r2SCAN+D3(BJ) predicts that Zr2WReS8 (Pmm2) has a unit cell volume (12 atoms) of 237.7 Å³.

r²SCAN gives Y2AsO2 (Cmce) a unit cell volume of 759.2 Å³ and a number of atoms in the cell of 40.

GAM gives Au4Al (Cmmm) a unit cell volume of 194.6 Å³ and a number of atoms in the cell of 10.

sX-LDA predicts that In2Ga2As3Sb (Cmm2) has a unit cell volume (16 atoms) of 418.2 Å³.

r²SCAN gives MgCd3S2Se2 (R3m) a unit cell volume (hexagonal axes) of 504.0 Å³ and a number of atoms in the cell of 24.

Stillinger-Weber (force field) gives HgCdSTe (R3m) a unit cell volume (hexagonal axes, 12 atoms) of 347.9 Å³.

r2SCAN+rVV10 gives NiAuTe (P2_1/m) a unit cell volume (Z = 24) of 1427 Å³ and a volume per atom of 19.82 Å³.

HISS predicts that CdSnPAs (I2_12_12_1) has a unit cell volume (16 atoms) of 422.1 Å³.

r2SCAN+rVV10 gives BiB4N4 (R-3m) a unit cell volume (hexagonal axes, Z = 6) of 752.8 Å³ and a volume per atom of 13.94 Å³.

LAK gives fluorite-type lanthanum dihydride (Fm-3m) a unit cell volume of 189.2 Å³ and a number of formula units Z of 4.

r²SCAN predicts that CeHSe (P6_3/mmc) has a unit cell volume of 114.2 Å³ and a number of atoms in the cell of 6.

r²SCAN gives SiTe2 (silicon ditelluride) (I-43m) a unit cell volume (Z = 12) of 1557 Å³.

HSE gives Mg2ScTaO6 (R3) a unit cell volume (hexagonal axes, 30 atoms) of 328.5 Å³ and a volume per atom of 10.95 Å³.

r²SCAN predicts that Rh2Zn2Ge (P4/mbm) has a unit cell volume of 150.1 Å³ and a number of atoms in the cell of 10.

GGA-PBEsol predicts that PtNiAl2 (I-4m2) has a unit cell volume (Z = 2) of 105.1 Å³.

MACE-MPA-0 (machine-learned potential) predicts that Mg4Ni2PdCu (C2/m) has a unit cell volume of 241.2 Å³ and a number of atoms in the cell of 16.

r²SCAN gives YPS (Pnma) a unit cell volume of 480.5 Å³ and a number of formula units Z of 8.

WC predicts that NaPtPO4 (I4/mcm) has a unit cell volume (28 atoms) of 400.1 Å³ and a volume per atom of 14.29 Å³.

r²SCAN predicts that TlPbBi (Cmc2_1) has a unit cell volume (Z = 4) of 395.9 Å³.

r2SCAN+rVV10 predicts that Sr2FeTaO6 (C2/m) has a unit cell volume (20 atoms) of 248.2 Å³ and a volume per atom of 12.41 Å³.

GGA-PBEsol predicts that Li5OBr3 (Immm) has a unit cell volume of 290.0 Å³ and a number of formula units Z of 2.

GGA-PBE predicts that WZ aluminum arsenide has a unit cell volume of 94.43 Å³ and a number of formula units Z of 2.

r2SCAN+U+rVV10 predicts that Cr2VO3(OH)3 (Pmn2_1) has a unit cell volume of 190.1 Å³ and a number of atoms in the cell of 24.

WC predicts that Cu2InGaS4 (I-4) has a unit cell volume of 318.2 Å³ and a number of atoms in the cell of 16.

HSE gives TiWNi2Zn2 (P-3m1) a unit cell volume (Z = 1) of 78.35 Å³.

r2SCAN+rVV10 predicts that Li5BaAg2 (Immm) has a unit cell volume of 379.4 Å³, a number of atoms in the cell of 16 and a volume per atom of 23.71 Å³.

DFT-LDA predicts that BaAu2Se2 (I4/mmm) has a unit cell volume (10 atoms) of 231.7 Å³ and a volume per atom of 23.17 Å³.

r²SCAN predicts that Ti12Mo4N15 (I4/mmm) has a unit cell volume of 607.0 Å³ and a number of formula units Z of 2.

r²SCAN predicts that Fe23B6 (Cmmm) has a unit cell volume of 594.5 Å³ and a number of formula units Z of 2.

PBE+U gives Sr4NiMoO8 (Cmmm) a unit cell volume of 397.6 Å³ and a number of formula units Z of 2.

GGA-PBEsol predicts that TiGeSi (Fdd2) has a unit cell volume of 351.1 Å³ and a number of formula units Z of 8.

GGA-PBEsol predicts that BaRh2Sn (R-3m) has a unit cell volume (hexagonal axes) of 294.0 Å³ and a number of formula units Z of 3.